First-principles data

Ca2Zr2BiSb (P4mm) was studied in r2SCAN+rVV10, where its intraband plasma frequency equals 2.60 eV, its root-mean-square Fermi velocity equals 5.10 ×10⁵ m/s, its bulk resistivity × electron mean free path equals 37.6 ×10⁻¹⁶ Ω m², its smallest intraband plasma frequency equals 0.50 eV, its maximum plasma frequency equals 3.16 eV and its ρλ along the most favorable axis equals 25.4 ×10⁻¹⁶ Ω m².
Within DFT (r2SCAN), Nb6C3N (#146) is found to have an intraband plasma frequency of 3.21 eV, a root-mean-square Fermi velocity of 2.94 ×10⁵ m/s, a bulk resistivity × electron mean free path of 15.3 ×10⁻¹⁶ Ω m², a smallest intraband plasma frequency of 3.00 eV, a maximum plasma frequency of 3.60 eV and a ρλ along the most favorable axis of 12.2 ×10⁻¹⁶ Ω m².